Computed values

crystal; symmetry; case; method; result
Nb3Se4; P63/m; 300 K; r2SCAN meta-GGA; "median group velocity of heat-carrying phonons along the direction of lowest thermal conductivity 1.9 km/s; median lifetime of heat-carrying phonons along the direction of lowest thermal conductivity 22 ps"
HfP2Se6; R3; 600 K; r2SCAN+rVV10; "median group velocity of heat-carrying phonons along the direction of lowest thermal conductivity 1.2 km/s; median lifetime of heat-carrying phonons along the direction of lowest thermal conductivity 23 ps"
CsNiPdF5; Imma; at 300 K; r2SCAN+U; "median group velocity of heat-carrying phonons along the direction of highest thermal conductivity 1.3 km/s; median lifetime of heat-carrying phonons along the direction of highest thermal conductivity 0.75 ps"
tavorite V(PO4)F; -; 600 K; r2SCAN+U; "median group velocity of heat-carrying phonons along the direction of highest thermal conductivity 3.4 km/s; median lifetime of heat-carrying phonons along the direction of highest thermal conductivity 2.7 ps"
LiUNbO6; P21/c; 300 K; r2SCAN meta-GGA; "median group velocity of heat-carrying phonons along the direction of highest thermal conductivity 2.3 km/s; median lifetime of heat-carrying phonons along the direction of highest thermal conductivity 7.5 ps"
AuAl5Te8; P-42m; 600 K; r2SCAN+rVV10; "median group velocity of heat-carrying phonons along the direction of highest thermal conductivity 0.99 km/s; median lifetime of heat-carrying phonons along the direction of highest thermal conductivity 3.2 ps"
PbB5O7F3; Cmc21; 300 K; r2SCAN meta-GGA; median group velocity of heat-carrying phonons 2.0 km/s
SrCaZnSbP; Cmc21; 300 K; r2SCAN+rVV10; "median group velocity of heat-carrying phonons along the direction of highest thermal conductivity 1.5 km/s; median lifetime of heat-carrying phonons along the direction of highest thermal conductivity 8.1 ps"